Simulation summary

compound, space group, system, method, remark, result
CsHF3, P21/c, -, hybrid DFT (HSE06), -, calculated bandgap 4.17 eV
hexagonal BaZn, P63/mmc, -, r²SCAN+rVV10, -, E_coh 2.13 eV atom⁻¹; crystallographic density Dx 4.32 g/cm³
tetragonal Ca2Pd4Ga3Si, P-4m2, -, DFT (r2SCAN), -, elastic stiffness constant C11 118 GPa; elastic stiffness constant C12 62.1 GPa; elastic stiffness constant C13 99.9 GPa; elastic stiffness constant C33 127 GPa; elastic stiffness constant C44 33.4 GPa; elastic stiffness constant C66 10.8 GPa
monoclinic Be2Si2AsP3, C2, -, DFT (r2SCAN), signs depend on the cell's orientation, lattice-mediated part of the Pockels coefficient r41 0.12 pm/V; lattice-mediated part of the Pockels coefficient r52 0.15 pm/V; lattice-mediated part of the Pockels coefficient r12 -0.24 pm/V; lattice-mediated part of the Pockels coefficient r61 -0.27 pm/V; lattice-mediated part of the Pockels coefficient r63 0.17 pm/V; lattice-mediated part of the Pockels coefficient r43 0.20 pm/V
triclinic GaPOSe3, P1, -, MN12-SX, -, calculated bandgap 3.10 eV
Mg2ScPd9, R-3m, at 4 GPa, DFT (PBEsol), -, volume 16.2 A^3/atom
rhombohedral AcMo(BO3)2, R-3, -, r²SCAN+U, -, effective valence band density of states (300 K) 2e+20 cm^-3; splitting between the top valence band and the next same-spin band 0.09 eV; magnitude of the VBM offset between spin channels 1.59 eV
"delafossite PtCoO2 (0001) grown on cubic ZnGa2O4 (111), lattice match 3", -, -, r²SCAN+rVV10, this method failed a lab check: work of separation, separation work 3.95 J m-2